Calculated properties

Q: What does SG4 give for BaSrAl4S8 [C222]?
A: The cell volume is 663.8 Å³, the number of atoms in the cell is 28 and the volume per atom is 23.71 Å³.

Q: What does r2SCAN+rVV10 give for CaPrCrO₄ [Cmc2₁, orthorhombic]?
A: The cell volume (28 atoms) is 348.6 Å³.